{"formula": "NaIF₄", "sg": "I4/mcm, tetragonal", "xc": "r2SCAN meta-GGA", "unit cell volume [Å³]": 376.3, "number of atoms in the cell": 24}
{"formula": "Sr₂Pd₄As₃", "sg": "I4̄m2, tetragonal", "xc": "GGA-PBEsol", "conventional cell volume (18 atoms) [Å³]": 364.4, "volume per atom [Å³]": 20.24}
{"formula": "PbSn3O8", "sg": "P2/m", "xc": "r2SCAN meta-GGA", "volume of the unit cell [Å³]": 150.8, "number of formula units Z": 1, "volume per atom [Å³]": 12.57}
{"formula": "Ra₃Fe₄CrO₁₂", "sg": "C2, monoclinic", "xc": "PBE+U", "volume of the conventional unit cell (Z = 2) [Å³]": 703.2}
{"formula": "LiBa4Ta3O12", "sg": "P63mc", "xc": "B3LYP", "volume of the unit cell [Å³]": 574.0, "number of formula units Z": 2, "volume per atom [Å³]": 14.35}
{"formula": "Al₄Se₃SCl₄", "sg": "P3m1, trigonal", "xc": "rVV10", "unit cell volume (Z = 1) [Å³]": 306.8}
{"formula": "kieserite-type CoSO₄·H₂O", "xc": "r2SCAN+rVV10", "unit cell volume [Å³]": 344.2, "number of formula units Z": 4, "volume per atom [Å³]": 9.560}
{"formula": "HfTi2Fe3IrRh2Ga3", "sg": "Cm", "xc": "MACE-MPA-0 (machine-learned potential)", "cell volume V [Å³]": 333.5, "number of formula units Z": 2}
{"formula": "LaZnAl", "sg": "Imm2, orthorhombic", "xc": "GGA-PBEsol", "conventional cell volume [Å³]": 265.9, "number of formula units Z": 4}
{"formula": "Sr2FeIrO6", "sg": "I4/mmm", "xc": "r2SCAN meta-GGA", "conventional cell volume (Z = 4) [Å³]": 486.4}
{"formula": "IrCoSi₂", "sg": "P2₁, monoclinic", "xc": "PET-OMat-S (machine-learned potential)", "conventional cell volume [Å³]": 98.53, "number of formula units Z": 2}
{"formula": "YCuSSe", "sg": "Cmm2, orthorhombic", "xc": "r2SCAN meta-GGA", "cell volume [Å³]": 349.9, "number of atoms in the cell": 16}
{"formula": "TlSbSeTe", "sg": "R3m, rhombohedral", "xc": "GGA-PBEsol", "unit-cell volume (hexagonal axes) [Å³]": 359.4, "number of formula units Z": 3}
{"formula": "NdCoAl₄", "sg": "Pmma, orthorhombic", "xc": "r2SCAN meta-GGA", "unit cell volume [Å³]": 210.2, "number of formula units Z": 2}
{"formula": "AgAlSTe", "sg": "R3m, rhombohedral", "xc": "SevenNet-l3i5 (machine-learned potential)", "volume of the conventional unit cell (hexagonal axes, Z = 3) [Å³]": 255.2, "volume per atom [Å³]": 21.27}
{"formula": "W₂IrCu", "sg": "Pmm2, orthorhombic", "xc": "SevenNet-l3i5 (machine-learned potential)", "unit cell volume (Z = 1) [Å³]": 58.77}